Simulation summary

We ran r2SCAN+rVV10 on Li2Mg2GaAlN4 (P21) and found that its calculated band gap is 3.35 eV. When Al₃As₂Sb (#156) (ε_biax = +1% in the (0001) plane) is calculated with r2SCAN, the strain perpendicular to the (0001) plane is -0.480 %. When Sb₂S₃ (#2) is calculated with r2SCAN+rVV10, the F_vib(50 K) is 32 meV atom⁻¹, the F_vib(100 K) is 26 meV atom⁻¹, the F_vib(200 K) is 4 meV atom⁻¹, the F_vib(298 K) is -29 meV atom⁻¹, the F_vib(600 K) is -172 meV atom⁻¹ and the F_vib(1000 K) is -420 meV atom⁻¹. When P63/mmc Ho(0001) on Pnma NiSi(111) is calculated with r2SCAN+rVV10, the ideal work of separation is 3.96 J/m², the shortest film–substrate distance is 2.56 Å and the contact potential difference Φ(Ho) − Φ(NiSi) is -1.11 eV. When a self-trapped electron polaron in KBiS₂ (potassium bismuth sulfide) (#166) is calculated with r2SCAN+rVV10 (remark: no self-trapped carrier was found), the self-trapping energy is 0.00 eV. When CsBiInCl6 (F-43m) is calculated with r2SCAN, from the Fermi surface, the direction-averaged plasma frequency is 2.56 eV. When ScIn₃Se₆ (scandium indium selenide) (#166) is calculated with r2SCAN+rVV10, the E_f is -0.88 eV per atom. We ran r2SCAN+rVV10 on botallackite (Cu₂(OH)₃Cl) and found that its elastic shear modulus is 24.5 GPa, its Young's modulus E is 63.1 GPa, its Poisson's ratio (μ) is 0.29, its density is 3.69 g/cm³, its bulk modulus of elasticity is 47.2 GPa and its universal anisotropy index A^U is 0.70. When it is measured, the density is 3.598 g/cm³ (botallackite, from X-ray cell). When the Pt-Zn-Al compound Pt₃Zn₂Al (#65) is calculated with PET-OMat-S (machine-learned potential), the lowest q = 0 optical phonon frequency ν_opt (minus sign if imaginary) is -35.56 cm⁻¹. When Pd3Se (Cmcm) is calculated with r2SCAN, the E_f is -0.19 eV per atom. We ran PBEsol on LiAgIn₂Se₄ (lithium silver indium selenide) (#82) (ε_biax = +2% in the (100) plane) and found that its atomic volume is 26.8 Å³ per atom. When Li₂GaAlSe₄ (lithium gallium aluminum selenide) (#82) is calculated with r2SCAN + spin-orbit coupling, the depth of the split-off band below the valence-band maximum is 0.39 eV, the valence-band spin splitting is 0.00 meV, the valence-band linear Rashba/Dresselhaus spin-splitting coefficient is 0.14 eV Å and the conduction-band spin splitting is 0.00 meV.